First-principles data

YFe2 in Fd-3m by PBEsol+DMFT → Sommerfeld coefficient γ 42.69 mJ/(mol K²)
tetragonal Ta in P-42_1m by r²SCAN → heat capacity at constant volume (50 K) 9.8 J/(mol K), heat capacity at constant volume (100 K) 18.7 J/(mol K), heat capacity at constant volume (200 K) 23.1 J/(mol K), heat capacity at constant volume (298 K) 24.1 J/(mol K), heat capacity at constant volume (600 K) 24.7 J/(mol K), heat capacity at constant volume (1000 K) 24.9 J/(mol K) [experiment: Ta (bcc, Im-3m): heat capacity = 25.3 J/(mol K) (298 K)]
CaMnP2O7 in P-1 by r2SCAN+U → vibrational entropy at 50 K 11 J/(mol K), vibrational entropy at 100 K 46 J/(mol K), vibrational entropy at 200 K 122 J/(mol K), vibrational entropy at 298 K 187 J/(mol K), vibrational entropy at 600 K 336 J/(mol K), vibrational entropy at 1000 K 463 J/(mol K)
SrCu6Sn2 in P4/mmm by r²SCAN → hull distance 98 meV/atom, E_coh 3.63 eV per atom, DOS(EF) 0.30 per eV per atom, bare electronic specific heat coefficient γ 6.39 mJ/(mol K²), ρ 7.42 g/cc, heat of formation with spin-orbit effects included -0.110 eV per atom
rock-salt LaTe in Fm-3m by r²SCAN → superconducting gap parameter Δ 0.080 meV, superconducting London penetration depth 49 nm, coherence length 1200 nm, γ (with electron-phonon mass enhancement) 5.2 mJ/(K² mol of formula units), D(EF) including both spins 0.74 per eV per atom, plasma energy ħω_p 4.9 eV [experiment: Sommerfeld coefficient = 5.24 mJ/(mol K²) (NaCl type, separated from specific heat at medium temperatures)]
Mg3In13 in Amm2 by r²SCAN → E_coh 2.31 eV per atom, DOS(EF) 0.39 per eV per atom, bare electronic specific heat coefficient γ 14.6 mJ/(mol K²), ρ 6.52 g/cc
Y2Co2Ni15 in R-3m by r²SCAN → hull distance 29 meV/atom, E_coh 4.77 eV per atom, DOS(EF) 0.99 per eV per atom, bare electronic specific heat coefficient γ 44.5 mJ/(mol K²), ρ 8.36 g/cc
LaPtAl in Pnma by r²SCAN → vibrational entropy at 50 K 18.3 J/(mol K), vibrational entropy at 100 K 48.0 J/(mol K), vibrational entropy at 200 K 90.3 J/(mol K), vibrational entropy at 298 K 118.2 J/(mol K), vibrational entropy at 600 K 169.2 J/(mol K), vibrational entropy at 1000 K 207.0 J/(mol K)
AgTaI6 in R-3, element: Ag by r2SCAN+rVV10, harmonic, at constant volume → lattice specific heat at 298 K in the harmonic approximation (r2SCAN) 196.0 J/(mol K)
Hf2MnSi2 in P4/mbm by r²SCAN → hull distance 53 meV/atom, E_coh 5.78 eV per atom, DOS(EF) 0.42 per eV per atom, bare electronic specific heat coefficient γ 4.95 mJ/(mol K²), ρ 9.51 g/cc, heat of formation with spin-orbit effects included -0.726 eV per atom
CsRb4K3I8 in R-3m by r2SCAN+rVV10 → vibrational entropy at 50 K 245 J/(mol K), vibrational entropy at 100 K 477 J/(mol K), vibrational entropy at 200 K 741 J/(mol K), vibrational entropy at 298 K 899 J/(mol K), vibrational entropy at 600 K 1176 J/(mol K), vibrational entropy at 1000 K 1379 J/(mol K)
Rb2CoO3 in Cmce by r2SCAN+U → heat capacity at constant volume (50 K) 44.4 J/(mol K), heat capacity at constant volume (100 K) 79.8 J/(mol K), heat capacity at constant volume (200 K) 112.2 J/(mol K), heat capacity at constant volume (298 K) 126.6 J/(mol K), heat capacity at constant volume (600 K) 142.2 J/(mol K), heat capacity at constant volume (1000 K) 147.0 J/(mol K)